Compound  Symmetry  Case  Method  Result
TaIrAgAl  F-43m  -  DFT-r2SCAN  heat of formation -0.32 eV per atom
C8H14INO2Si  P21  -  r2SCAN+rVV10 shifted to the HSE06 gap  index of refraction for b-polarized light (589 nm) 1.67; index of refraction at 51° to the a-axis for a wavelength of 589 nm 1.74; refractive index at 39° from [001] at a wavelength of 589 nm 1.82
CaZn2Al2  I4/mmm  (001) facet, Ca-terminated, with Zn beneath  DFT-r2SCAN  electron work function 2.88 eV
Sr3(BO3)2  R-3c  -  r2SCAN+U ΔSCF, scaled to measurement  predicted lowest 4f → 5d excitation energy of Eu²⁺ 2.66 eV